First-principles data

Li2Mg2NiIrSn2 in P-4m2 was studied in DFT (r2SCAN), where its d_NN(Li–Sn) equals 2.71 Å, its d_NN(Ni–Sn) equals 2.71 Å, its d_NN(Li–Mg) equals 2.74 Å and its d_NN(Mg–Ir) equals 2.74 Å.
Within DFT (r2SCAN), the (1 0 2) facet of HgPd₅Sb in No. 123 is found to have a surface energy σ of 1.21 J m-2.
C7H6AgNO2 in Pna21 was studied in r2SCAN+rVV10, where its m_e* equals 9.70 m₀.
Within DFT (r2SCAN), Ba4CuRe2O12 in C2/m is found to have a distance to the convex hull of 0.0 meV per atom, a cohesive energy of the solid of 5.62 eV per atom, a ρ of 7.43 g/cm³ and a formation energy E_f calculated with spin–orbit coupling (SOC) of -2.396 eV per atom.
rhombohedral BaTiO₃(112̄0) with a TaN(101̄0) [P6̄2m] overlayer was studied in r2SCAN+rVV10, where its shortest interatomic distance across the interface equals 2.01 Å and its interfacial dipole shift equals 0.346 eV.
Within DFT (r2SCAN), SrAg6Al6 in Immm is found to have a Re ε_r at 633 nm wavelength of -14 and an ε″(633 nm) of 23.
TiCd₂O₄ in No. 227 was studied in r2SCAN shifted to the HSE06 gap, where its direct-transition absorption onset at α = 10 × 10⁴ cm⁻¹ equals 5.16 eV, its 589 nm absorption coefficient due to k-conserving transitions equals 0.00 per μm and its ideal solar conversion efficiency of a 0.5 micron thick PV cell without phonon-assisted absorption equals 0.0 %.
Within r2SCAN+rVV10, C₁₂H₁₂BrIO₂ in No. 2 is found to have a formation energy from the elements of -0.13 eV per atom.
Within r2SCAN+rVV10, the (0001) facet of Sn₄Sc₁₈N₁₇ in No. 166 is found to have a surface energy σ of 0.37 J m-2.
The 99Ru Mössbauer spectrum of RbKRuF6 in P312 was studied in DFT (r2SCAN), where its Ru Mössbauer isomer shift with respect to ruthenium metal equals -0.33 mm/s, its Ru quadrupole interaction eQV_zz equals 1.97 mm/s, its V_zz(Ru) equals 25.4 ×10²¹ V/m² and its Ru-site field-gradient asymmetry parameter equals 0.07.
CuGaSe2 in I-42m was studied in MS2, where its calculated VBM–CBM gap equals 1.34 eV. Measurements on CuGaSe2 (chalcopyrite, I-42d) find a band gap of 1.68 eV (300 K).
Within DFT (r2SCAN), AuAgSr₄ in No. 123 is found to have a DOS at the Fermi level (SOC included) of 0.81 per eV per atom.
CrK₂RbF₆ in No. 14 was studied in r2SCAN+U, where its energy offset ΔE to the next same-spin valence band equals 0.00 eV and its energy offset to the valence-band maximum of the other spin channel equals 2.23 eV.
Within r2SCAN+D3(BJ), In₅SbSe₉ in No. 157 is found to have a formation energy from the elements of -0.62 eV per atom.
Within DFT (r2SCAN), ZrAsP in P4/nmm is found to have a CIELAB lightness L* of 80, a redness (a*) of -3, a b* (CIELAB color) of 4 and a CIELAB chroma C* of 5.
MnFe₃P₄O₁₆ in No. 6 was studied in r2SCAN+U, where its energy offset ΔE to the next same-spin valence band equals 0.40 eV.